Computed values

Mg2NiPd3Al2 (I4mm) by LAK (remark: doubtful: it includes the strain energy of another functional's geometry) → ΔH_f -0.62 eV/atom
Ac2O2Te (I4/mmm) by DFT-r2SCAN → energy above hull (E_hull) 0.0 meV per atom, cohesive energy (E_coh) 6.28 eV/atom, ρ 8.24 g/cm^3, formation energy with SOC -3.278 eV/atom
C6H4BrNO2Pb (C2/c) by DFT-HSE06 → computed min. direct gap 3.78 eV, computed E_g (with SOC) 3.67 eV, computed E_g^dir (with SOC) 3.71 eV
RbHS3 (P21) by r2SCAN+rVV10 → effective mass of electrons 2.90 m_0
Mg2Co3O8 (P-1), at 300 K by r2SCAN+U → intragranular κ_lat along the a axis (grain size 100 nm) 13 W m⁻¹ K⁻¹, lattice thermal conductivity along the b axis within a single 100 nm grain 14 W m⁻¹ K⁻¹, single-grain lattice thermal conductivity κ_l (c axis, 100 nm grain) 9.1 W m⁻¹ K⁻¹
La2AgAuSn2 (P3m1) by DFT-r2SCAN → L* 78, a* 6, CIELAB b* 1, chroma in the CIE L*a*b* colour space 6
CuI2O6 (P21) by BLYP → maximum atom-resolved spin moment 0.576 μ_B
Ba2Al3GaSe8 (Pm) by vdW-DF-C09 → orientationally averaged effective hole mass (harmonic average) 0.814 m_0
InAlRuO6 (P-31c) by DFT-r2SCAN → In c-axis RMS displacement at 298 K 0.063 Å, rms displacement of In perpendicular to c at 298 K 0.066 Å, Al c-axis RMS displacement at 298 K 0.074 Å, rms displacement of Al perpendicular to c at 298 K 0.062 Å, Ru c-axis RMS displacement at 298 K 0.062 Å, rms displacement of Ru perpendicular to c at 298 K 0.052 Å
Y5AgIn4 (P4/mmm) by DFT-r2SCAN → logarithmic volume derivative of the magnetic moment -0.83, K 62.6 GPa
orthorhombic DyPdAl by DFT-r2SCAN → L* 81, a* 0.00, CIELAB b* 4, chroma in the CIE L*a*b* colour space 4
CaMgPt2Al2 (P-3m1) by DFT-r2SCAN → ε_2 at 0.5 eV excluding the intraband (Drude) term 53, ε_2 at 0.75 eV excluding the intraband (Drude) term 38, ε_2 at 1 eV excluding the intraband (Drude) term 20, ε_2 at 1.25 eV excluding the intraband (Drude) term 13, ε_2 at 1.5 eV excluding the intraband (Drude) term 9.9, ε_2 at 2 eV excluding the intraband (Drude) term 13
Sr4Pd3Cu (Pmm2) by DFT-r2SCAN → L* 74, a* 1, CIELAB b* 4, chroma in the CIE L*a*b* colour space 5
BaSrMgSbAs (Cmc21) by r2SCAN+rVV10 → average on-site force constant of Ba 76 N/m, average on-site force constant of Sr 58 N/m, average on-site force constant of Mg 66 N/m, average on-site force constant of Sb 82 N/m, average on-site force constant of As 80 N/m
Rb2CuTaSe4 (Fddd), Ti on the Ta site by r2SCAN+rVV10 with HSE06 band edges (remark: further charges may be stable) → number of unpaired electrons (q = 0) 1, number of unpaired electrons (q = -1) 0.00
In4AlAs2Bi3 (Imm2) by PET-OMAD-S (machine-learned potential) (remark: metallic, and in good metals electrons carry most of the heat; the lattice part leaves out scattering by electrons, so may be too high) → minimum optical phonon frequency ω_min at the Γ point (imaginary modes negative) 24.49 1/cm, average lattice thermal conductivity at 300 K 1.702 W m⁻¹ K⁻¹, lattice thermal conductivity (κ_xx + κ_yy + κ_zz)/3 at 300 K with one isotope per element 1.703 W m⁻¹ K⁻¹
beta-magnesium sulfate, interstitial Cu by r2SCAN with HSE06 band edges (remark: further charges may be stable) → zero-phonon line (ZPL) for electron capture at q = +2 5.90 eV, structural relaxation energy after a defect of charge +2 captures an electron 1.46 eV, mean phonon energy E_ph for capture of an electron by the +2 charge state 76 meV, lower-bound Huang-Rhys factor for capture of an electron by the defect with charge +2 19.2, configuration-coordinate crossing-point barrier for electron capture by the +2 charge state 3.39 eV, PL band maximum ħω_max for radiative capture of a CBM electron in charge state +2 4.44 eV
cubic Laves phase HfW2, (111) surface by DFT-r2SCAN → E_vac − E_F 3.08 eV
Cs3Ac3PaS8 (R-3m) by r2SCAN+rVV10 → energy above hull (E_hull) 35 meV per atom, cohesive energy (E_coh) 5.15 eV/atom, ρ 4.84 g/cm^3, formation energy with SOC -2.123 eV/atom
C2H4N2O2 (P21/c) by r2SCAN + SOC → spin splitting of the valence band 0.00 meV, valence-band linear Rashba/Dresselhaus spin-splitting coefficient 0.00 eV Å, conduction-band spin splitting 0.00 meV, SOC-induced spin-splitting parameter α (conduction band) 0.00 eV Å
Nb2VGa2 (P4/mbm) by DFT-r2SCAN → Bader partial charge averaged over Nb sites 0.75 e, Bader partial charge averaged over V sites 0.65 e, Bader partial charge averaged over Ga sites -1.08 e
Sc8CO3N4 (R-3m) by DFT-r2SCAN → N 2p electron count per atom (filled states) 4.3, nitrogen 2p band centre (filled states only, Fermi level at zero) -4.29 eV
Ca(NH2)2 (calcium amide) (P21/c) by DFT-r2SCAN → ΔH_f -0.68 eV/atom; vs lab value: Ca(NH2)2 (I41/amd): formation enthalpy -383.4 kJ/mol
pyrochlore lutetium stannate, native Sn interstitial, defect formation energy minimized over growth conditions by r2SCAN with HSE06 band edges (remark: further charges may be stable) → defect formation energy of the +4 charge state for E_F at the valence band edge -4.82 eV, defect formation energy of the 0 charge state for E_F at the valence band edge 8.02 eV
CuCrSbO6 (P42nm), 600 K by r2SCAN+U → 50% quantile of the κ_L-weighted phonon frequency distribution for a 100 nm grain size 108 1/cm, 90% quantile of the κ_L-weighted phonon frequency distribution for a 100 nm grain size 273 1/cm
MnAuTe4 (P2/m) by r2SCAN+rVV10 → N(E_F) with SOC 0.33 per eV per atom
UOTe (uranium oxytelluride) (P4/nmm), neutral Te-site vacancy, 24-atom supercell by DFT-r2SCAN (remark: doubtful: the cells may be in different spin or electronic states, so their differences needn't come from the stated change) → N(E) within ~0.4 eV of E_F 0.590 states/eV per atom
Sr2NbWN5 (Cmc21) by DFT-r2SCAN → ΔH_f -1.08 eV/atom
CaLaPdZn (Amm2) by DFT-r2SCAN → electric field gradient V_zz at Ca 0.71 ×10²¹ V/m², (V_xx − V_yy)/V_zz at the Ca site 0.14, absolute value of the nuclear quadrupole coupling constant of calcium 0.705 MHz, frequency of the uppermost Ca NQR line 0.151 MHz, electric field gradient V_zz at La -3.04 ×10²¹ V/m², (V_xx − V_yy)/V_zz at the La site 0.80
Ba2LaAlSe5 (Cmc21), (010) surface, outermost layer Se, subsurface Se, from the bulk band edges by DFT-HSE06 → surface EA 4.29 eV
Pu3Ga4Al7 (C2/m) by DFT-r2SCAN → 6d-projected local density of states at the Fermi level per eV per plutonium atom 0.31, 5f-projected local density of states at the Fermi level per eV per plutonium atom 1.68, 4s-projected local density of states at the Fermi level per eV per gallium atom 0.024, 4p-projected local density of states at the Fermi level per eV per gallium atom 0.10, 3p-projected local density of states at the Fermi level per eV per aluminum atom 0.12
LaCo2Ga5 (Immm) by DFT-r2SCAN → shortest Co–Ga distance 2.26 Å, shortest La–Ga distance 3.31 Å